Computed values

With r²SCAN, we obtain for PdCu3Al4 [P4/mmm] a shortest Cu–Al bond length of 2.55 Å and a shortest Pd–Al bond length of 2.62 Å.

Calculations on Ag2Sc2US6 [C2/m] with r²SCAN yield a shortest Ag–S bond length of 2.46 Å, a shortest Sc–S bond length of 2.59 Å and a shortest U–S bond length of 2.70 Å.